DFT (r2SCAN) predicts that orthorhombic iron disilicide in Cmce has a band gap's slope at 300 K of -0.37 meV/K, a band gap's zero point shift of -127 meV, a band gap's shift at 300 K of -185 meV, a band gap's change from 0 to 300 K of -58 meV and a mean electronic permittivity of 21.00. When it is measured, the electronic permittivity is 23 (β).
DFT (r2SCAN) predicts that Ba3Ge2B6O16 in P-1 has a band gap's slope at 300 K (by thermal expansion) of -0.09 meV/K, a band gap's zero point shift (by thermal expansion) of -31 meV and a band gap's shift at 300 K (by thermal expansion) of -49 meV.
DFT (r2SCAN) predicts that monoclinic Ba$_2$MgB$_2$S$_6$ in C2/m has a band gap's slope at 300 K (by vibrations at a fixed lattice) of -0.52 meV/K, a band gap's zero point shift (by vibrations at a fixed lattice) of -206 meV and a band gap's shift at 300 K (by vibrations at a fixed lattice) of -305 meV.